Calculated properties

## CeIrSi2 [Cmcm, no. 63]
r2SCAN results
maximum integrated spin magnetization within an atomic sphere: 0.67 μ_B

## Na3Fe(AsO4)(BO3) [P21/m]
r2SCAN+U results
maximum integrated spin magnetization within an atomic sphere: 3.98 μ_B

## BaCrF5 [C2/c, no. 15]
r2SCAN+U results
maximum integrated spin magnetization within an atomic sphere: 2.38 μ_B
average spin splitting within 1 eV below the valence band maximum: 0.009 eV
average spin splitting in the lowest 1 eV of unoccupied states: 0.002 eV
energy change from the most favourable altermagnetic order to the most favourable competing order: 0.0 meV per magnetic atom